DFT results

Task: estimate the r2SCAN result for cubic perovskite BaNbO3 [Pm-3m].
Answer: volume of the conventional unit cell 68.88 Å³ and number of atoms in the cell 5

Task: estimate the PBEsol result for Ti3IrCuIn3 [No. 174].
Answer: unit cell volume 137.5 Å³ and number of formula units Z 1

Task: estimate the r2SCAN result for Ti4WC5 [No. 166].
Answer: conventional cell volume (hexagonal axes) 304.8 Å³ and number of formula units Z 3

Q: What does PBE give for Li4MnVCo2P4 [No. 121]?
A: The volume of the conventional unit cell is 334.7 Å³ and the number of formula units Z is 2.

Task: estimate the optB86b-vdW result for strontium metatantalate (SrTa2O6) [No. 162].
Answer: unit-cell volume (9 atoms) 129.9 Å³

Q: What does PBEsol give for FePd5Cu6 [No. 71]?
A: The unit cell volume is 308.0 Å³, the number of atoms in the cell is 24 and the volume per atom is 12.83 Å³.

Task: estimate the r²SCAN+U result for PrMoO3 [Pnma].
Answer: volume of the conventional unit cell (20 atoms) 266.2 Å³

Q: What does r²SCAN+rVV10 give for (PCl3)(POCl3) [No. 2]?
A: The volume of the conventional unit cell is 458.6 Å³ and the number of formula units Z is 2.